{"compound": "CdGaPS", "space_group": "R3m", "system": "at 300 K", "method": "r²SCAN", "lattice thermal conductivity κ_L of an individual 100 nm crystallite along the a axis [W/(m K)]": 9.7, "lattice contribution to the thermal conductivity along b within one grain of size 100 nm [W/(m K)]": 9.7, "lattice contribution to the thermal conductivity along c within one grain of size 100 nm [W/(m K)]": 5.7}
{"compound": "Ca3YSc3Te8", "space_group": "#166", "method": "r²SCAN+rVV10", "density of states at the Fermi energy including spin-orbit interaction [per eV per atom]": 0.38}
{"compound": "CoSi on InP(110)", "method": "r²SCAN", "interface energy E_int [J/m2]": 1.61}
{"compound": "amorphous 90.5Al2O3-9.5HfO2 (mol%)", "method": "r²SCAN+rVV10", "remark": "a learned potential made the glass; this method failed its lab check; its conductivities tend to be low", "thermal conductivity at 100 K from Allen-Feldman theory [W/(m K)]": 0.522, "thermal conductivity at 150 K from Allen-Feldman theory [W/(m K)]": 0.856, "thermal conductivity at 200 K from Allen-Feldman theory [W/(m K)]": 1.12, "thermal conductivity at 250 K from Allen-Feldman theory [W/(m K)]": 1.32, "thermal conductivity at 400 K from Allen-Feldman theory [W/(m K)]": 1.65, "thermal conductivity at 500 K from Allen-Feldman theory [W/(m K)]": 1.76}
{"compound": "SrIn3", "space_group": "#59", "method": "r²SCAN", "unscreened Drude plasma frequency ħω_p [eV]": 4.74, "smallest eigenvalue of the unscreened plasma frequency tensor [eV]": 1.79, "position of the lowest plasmon resonance [eV]": 10.85, "localized surface plasmon resonance quality factor −ε_1/ε_2 at 633 nm": 0.16, "α_s (opaque sample) [%]": 34, "visible light transmission (VLT) through a 10 nm film [%]": 17}
{"compound": "Sr2Ag4Sb3As", "space_group": "#115", "method": "r²SCAN+rVV10", "minimum Ag–Sb interatomic distance [angstrom]": 2.67, "minimum Ag–As interatomic distance [angstrom]": 2.77, "minimum Sr–Sb interatomic distance [angstrom]": 3.50}
{"compound": "NaSbO3/PbTiO3 heterojunction, (001) orientation, at the in-plane lattice constant of LaGaO3", "method": "a dielectric-dependent hybrid+SOC", "valence band offset (first layer relative to the second layer) [eV]": -1.98, "calculated E_g(first layer) [eV]": 3.39, "calculated E_g(second layer) [eV]": 2.38}
{"compound": "Zr6FeSe2", "space_group": "#189", "method": "r²SCAN", "T_MFA [K]": 320, "T_CW [K]": 320, "bandwidth of the spin-wave dispersion [meV]": 292}